First-principles data

Y2Pd3CuGa4 (P-4m2) / DFT (r2SCAN) / shear modulus of elasticity: 13.5 GPa / Young's modulus: 38.8 GPa / Poisson's ratio σ: 0.44 / ρ: 7.72 g/cm^3 / bulk modulus: 105 GPa / universal anisotropy factor A<sub>U</sub>: 15
Sc<sub>2</sub>MgInN (P4/mmm) / DFT (r2SCAN) / shear modulus of elasticity: 83.2 GPa / Young's modulus: 197 GPa / Poisson's ratio σ: 0.18 / ρ: 4.69 g/cm^3 / bulk modulus: 102 GPa / universal anisotropy factor A<sub>U</sub>: 0.19
Zr<sub>3</sub>Ir (I-42m) / DFT (r2SCAN) / shear modulus of elasticity: 27.6 GPa / Young's modulus: 77.1 GPa / Poisson's ratio σ: 0.40 / ρ: 9.30 g/cm^3 / bulk modulus: 126 GPa / universal anisotropy factor A<sub>U</sub>: 1.4
Li<sub>2</sub>NiW<sub>2</sub>O<sub>8</sub> (P-1) / r²SCAN+U / shear modulus of elasticity: 67.6 GPa / Young's modulus: 172 GPa / Poisson's ratio σ: 0.27 / ρ: 7.04 g/cm^3 / bulk modulus: 124 GPa / universal anisotropy factor A<sub>U</sub>: 0.24
Zr3Co2Pd (P4/mmm) / DFT (r2SCAN) / shear modulus of elasticity: 49.9 GPa / Young's modulus: 134 GPa / Poisson's ratio σ: 0.34 / ρ: 8.01 g/cm^3 / bulk modulus: 136 GPa / universal anisotropy factor A<sub>U</sub>: 0.11
CoGaGe (P4/nmm) / DFT (r2SCAN) / shear modulus of elasticity: 81.2 GPa / Young's modulus: 202 GPa / Poisson's ratio σ: 0.25 / ρ: 7.85 g/cm^3 / bulk modulus: 130 GPa / universal anisotropy factor A<sub>U</sub>: 0.15
Nb<sub>5</sub>Cu<sub>4</sub>Si<sub>4</sub> (I4/m) / DFT (r2SCAN) / shear modulus of elasticity: 108 GPa / Young's modulus: 274 GPa / Poisson's ratio σ: 0.27 / ρ: 7.42 g/cm^3 / bulk modulus: 194 GPa / universal anisotropy factor A<sub>U</sub>: 0.20
CsMn<sub>2</sub>P<sub>2</sub> (I4/mmm) / DFT (r2SCAN) / shear modulus of elasticity: 23.3 GPa / Young's modulus: 55.8 GPa / Poisson's ratio σ: 0.20 / ρ: 4.16 g/cm^3 / bulk modulus: 30.2 GPa / universal anisotropy factor A<sub>U</sub>: 0.62
Y<sub>3</sub>Pd<sub>4</sub>Ga<sub>4</sub> (Immm) / DFT (r2SCAN) / shear modulus of elasticity: 21.1 GPa / Young's modulus: 59.4 GPa / Poisson's ratio σ: 0.41 / ρ: 7.75 g/cm^3 / bulk modulus: 108 GPa / universal anisotropy factor A<sub>U</sub>: 7.5
V<sub>3</sub>Zn (Pm-3n) / DFT (r2SCAN) / shear modulus of elasticity: 64 GPa / Young's modulus: 166 GPa
InSnSb (R3m) / r²SCAN+rVV10 / shear modulus of elasticity: 20.5 GPa / Young's modulus: 52.4 GPa / Poisson's ratio σ: 0.28 / ρ: 6.76 g/cm^3 / bulk modulus: 39.5 GPa / universal anisotropy factor A<sub>U</sub>: 0.32
chalcopyrite BeSiAs<sub>2</sub> / r²SCAN+rVV10 / shear modulus of elasticity: 64 GPa / Young's modulus: 154 GPa